Calculations on AuV2S4(100) (space group Imm2) (7.8 Å film) with r2SCAN+rVV10 yield an E_vac − EF of 4.93 eV. With r2SCAN meta-GGA, we obtain for Al2WO6 (space group P42/mnm) a formation energy from the elements of -2.85 eV per atom. Calculations on AuAgSe2 (space group P21/c) with r2SCAN meta-GGA yield a volume-normalized absorption cross section of a small nanosphere in water (400–700 nm) of 20 μm²/μm³ and a volume-normalized absorption cross section of a small nanosphere in water (700–1350 nm) of 3.1 μm²/μm³. Calculations on RaTl2Po2 (space group R-3m) with r2SCAN+rVV10 shifted to the HSE06 gap yield an ordinary-ray index of refraction at a wavelength of 589 nm of 4.52 and a refractive index at 589 nm for light polarized along c of 3.86. Calculations on Rh2ScGe (space group P4/mmm) with r2SCAN meta-GGA yield an imaginary part of the dielectric constant due to interband transitions at 3 eV of 15 and an imaginary part of the dielectric constant due to interband transitions at 5 eV of 14. With r2SCAN meta-GGA, we obtain for Pt4Sr2Ge3P (space group P-4m2) an unscreened intraband plasma energy of 4.57 eV, a minimum unscreened plasma energy over polarizations of 1.96 eV, an energy of the lowest plasmon mode of 15.34 eV, a plasmonic quality factor −ε1/ε2 at 633 nm of 0.58, a solar absorptance at zero transmittance of 39 % and a visible light transmittance of a 10 nm film of 38 %. With r2SCAN+U, we obtain for ZnFeO(BO3) (space group Pmc21) a calculated minimum direct band gap of 2.01 eV. Calculations on Pt2B (space group P63/mmc) with rev-vdW-DF2 yield a magnetic moment per atom of 0.00 μB/atom. With r2SCAN + spin-orbit coupling, we obtain for C9H8O4 (space group P-1) a r2SCAN-calculated gap including spin-orbit effects of 3.66 eV. Calculations on the Mg_Al-Zn_Al associate in AlN with HSE06 hybrid DFT (remark: another spin is within 0.1 eV) yield a defect magnetic moment μ in the q = +1 state of 3 μ_B. With r2SCAN shifted to the HSE06 gap, we obtain for NbGaPbO5 (space group C2/c) a direct absorption edge (α = 1 μm⁻¹) of 3.74 eV, a calculated blueshift of the absorption onset from the bandgap of 0.32 eV, a direct absorption edge (α = 10 μm⁻¹) of 4.18 eV, a direct absorption coefficient at 589 nm of 0.00 per μm and a photovoltaic efficiency limit of a 0.5 μm film from direct optical transitions of 0.6 %. With r2SCAN meta-GGA, we obtain for Tc2CdBa3O9 (space group P-3m1) an occupation n_2p per O atom of 5.0 and a centre of gravity of the occupied O 2p states with respect to the top of the valence band of -3.58 eV. With r2SCAN+rVV10, we obtain for a-C78H22 (density 1.914 g/cm³) (remark: a learned potential made the glass) a pressure P of -0.2 GPa. Calculations on the point defect V_Ti (q = 0) in orthorhombic TiLa2O5 (Ti-rich) with r2SCAN meta-GGA yield a formation energy without structural relaxation of 16.72 eV and a total magnetic moment change ΔM of 2 μ_B. Calculations on Sc2S3 (space group Cmc21) with HSEsol yield a mean atomic volume of 20.8 Å3/atom. With r2SCAN + spin-orbit coupling, we obtain for Cd2GeSiAs4 (space group I-4) (remark: The undoped crystal's own electrons and holes change the coefficient by 10 μV/K or more up to 10¹⁸ per cm³ at 900 K, and the second set's often at heavier doping and lower temperature too. Those values hang on the gap, and on giving electrons and holes the same relaxation time. r2SCAN usually makes a gap too narrow. HSE06 gives these bands a gap of 1.01 eV) an undoped a-axis Seebeck coefficient at 600 K of -379 μV/K, an undoped a-axis Seebeck coefficient at 900 K of -256 μV/K, an intrinsic Seebeck coefficient along the c axis at 600 K of -339 μV/K and an intrinsic Seebeck coefficient along the c axis at 900 K of -239 μV/K. With OFR2, we obtain for W7Nb (space group P4/mmm) (at 12 GPa) a mean atomic volume of 15.4 Å3/atom. Calculations on Ti4GaSn (space group C2/m) with r2SCAN meta-GGA yield a nearest-neighbour Ti–Ti distance of 2.78 Å, a Ti–Ga nearest-neighbor distance of 2.79 Å and a Ti–Sn nearest-neighbor distance of 2.87 Å. Calculations on Fe2MgO4(001) (space group Cmcm) (O termination above Fe, from the bulk band edges) with r2SCAN+U yield a surface electron affinity of 4.97 eV. Calculations on Bi2Ge3Te6 (space group R3m) with r2SCAN+rVV10 yield an occupation n_5s per Te atom of 1.8, a band center ε_5s − EF of occupied Te states of -11.79 eV, an occupation n_5p per Te atom of 4.2 and a band center ε_5p − EF of occupied Te states of -3.37 eV. With r2SCAN+U, we obtain for Mn3Cr3Nb2O16 (space group P1) a calculated minimum direct band gap of 0.59 eV. Calculations on BiY6P2Se3 (space group C2/m) with r2SCAN+rVV10 yield a N(EF) of 0.32 per eV per atom. Calculations on Ru on In's site in amorphous In2O3 (mean over sites) with HSE06 hybrid DFT (remark: this method failed its lab check; a learned potential made the glass) yield a (+3/+2) CTL above the VBM of 0.51 eV, a (+3/+2) CTL below the CBM of 1.61 eV, a (+2/+1) CTL above the VBM of 1.58 eV and a (+2/+1) CTL below the CBM of 0.54 eV. Calculations on the interface of InAs with In0.8125Al0.125Ga0.0625As0.5625Sb0.4375 on GaP0.1875Sb0.8125(001) with HSE06 + spin-orbit coupling yield a CBO (In0.8125Al0.125Ga0.0625As0.5625Sb0.4375 relative to InAs) of 0.395 eV, a VBO (InAs relative to In0.8125Al0.125Ga0.0625As0.5625Sb0.4375) of -0.408 eV, a calculated Eg(InAs) of 0.315 eV and a calculated Eg(In0.8125Al0.125Ga0.0625As0.5625Sb0.4375) of 0.303 eV.